[HSE06] rhombohedral IrCa₄O₆ [R-3c, rhombohedral]: calculated band gap = 1.31 eV
[r2SCAN with HSE06 band edges] ZnRhF5 [C2/c], Dy on Zn's site, in the growth that favours it most (remark: further charges may be stable): formation energy with Fermi level at valence band top (charge +1) = -1.14 eV, formation energy with Fermi level at valence band top (charge 0) = 0.91 eV
[r2SCAN+rVV10 shifted to the HSE06 gap] monoclinic VSe₄Br [C2/c, monoclinic]: refractive index at long wavelengths = 4.33, electronic permittivity = 18.7, refractive index at 589 nm = 3.50, birefringence at long wavelengths = 2.067, birefringence at 589 nm = 1.866, onset of direct absorption at 1 per μm = 0.59 eV
[r2SCAN+U] triclinic CaV₄O₂₀P₄ [P-1, triclinic]: mean Bader charge (Ca) = 1.65 e, mean Bader charge (V) = 2.37 e, mean Bader charge (P) = 3.90 e, mean Bader charge (O) = -1.34 e